Al2 Ta1 Ti3 (P-6m2, #187) was studied in r2SCAN meta-GGA, where its unit cell volume (Z = 1) equals 99.42 Å³ and its volume per atom equals 16.57 Å³.

Within r2SCAN+rVV10, As4 Mg2 Sr3 (C2/m, #12) is found to have a cell volume V of 472.3 Å³ and a number of atoms in the cell of 18.